When Ag2Au9Sb (P4/mmm, No. 123) is calculated with r2SCAN, the imaginary dielectric function ε2 (interband only) at 0.5 eV is 166, the imaginary dielectric function ε2 (interband only) at 0.75 eV is 72, the imaginary dielectric function ε2 (interband only) at 1 eV is 40, the imaginary dielectric function ε2 (interband only) at 1.25 eV is 23, the imaginary dielectric function ε2 (interband only) at 1.5 eV is 17 and the imaginary dielectric function ε2 (interband only) at 2 eV is 9.6.

When the (111) surface of Ti6Ga2O (Fm-3m) (ending in half a plane of O over Ti3Ga) is calculated with r2SCAN, the electron work function is 4.33 eV.

We ran r2SCAN on Y2PtGe2 (P4/mbm) and found that its optical reflectivity R at 450 nm is 48 %, its optical reflectivity R at 550 nm is 48 %, its optical reflectivity R at 633 nm is 48 % and its optical reflectivity R at 650 nm is 48 %.

When La2SiP4 (P21/m, No. 11) is calculated with r2SCAN, the imaginary dielectric function ε2 (interband only) at 3 eV is 11 and the imaginary dielectric function ε2 (interband only) at 5 eV is 12.

When MgZn2Ga2 (I4/mmm, No. 139) is calculated with r2SCAN, the resistivity–mean free path product along the worst axis is 31.9 ×10⁻¹⁶ Ω m².

When TaNbSn (I4mm) is calculated with r2SCAN, the CIELAB lightness is 77, the a* (CIELAB colour) is 0.00, the b* is 3 and the CIE 1976 a,b chroma is 3.

When Sr2AuSi (P21/m) is calculated with r2SCAN (remark: metallic, and in good metals electrons carry most of the heat), the K/μ is 1.98, the longitudinal sound velocity is 3.51 km s⁻¹, the transverse elastic wave velocity vt is 1.93 km s⁻¹, the mean sound velocity vm is 2.15 km s⁻¹, the ΘD is 208 K and the κph,min is 0.43 W/(m K).

We ran r²SCAN+U on Sr3Cr(BO3)3 (R-3, No. 148) (at 300 K) and found that its lattice thermal conductivity is 3.2 W/(m K), its phonon thermal conductivity of the isotopically pure crystal is 3.2 W/(m K), its lattice contribution to the thermal conductivity with 100 nm grains is 2.4 W/(m K), its lattice heat diffusivity is 1.3 mm²/s, its ρc_v is 2.38 MJ/(m³ K) and its anharmonic linewidth/frequency (heat-capacity-weighted, %) is 1.8.

We ran r2SCAN on SrNi2AsN (Cmcm, No. 63) and found that its electron occupation of the 3d subshell per nickel atom is 8.7, its barycentre of the filled part of the Ni 3d band referenced to the Fermi energy is -2.42 eV, its electron occupation of the 4s subshell per arsenic atom is 1.7, its barycentre of the filled part of the As 4s band referenced to the Fermi energy is -11.94 eV, its electron occupation of the 4p subshell per arsenic atom is 4.1 and its barycentre of the filled part of the As 4p band referenced to the Fermi energy is -4.12 eV.

We ran PBEsol on MgZn3Zr4Rh4 (I4mm) and found that its V/N is 16.3 Å³/atom.

We ran r2SCAN on B8O (Cm, No. 8) and found that its largest linear electro-optic coefficient is 0.84 pm/V, its max. electro-optic FOM (n³r) is 13.1 pm/V and its highest n³r normalized by the relative permittivity in the field direction is 1.86 pm/V.

We ran r²SCAN shifted to the HSE06 gap on CsHSO4 (P21/c) and found that its 589 nm refractive index along an indicatrix axis inclined at 5° to a is 1.53, its refractive index at 589 nm approximately along c* is 1.54 and its b-axis refractive index at 589 nm is 1.55.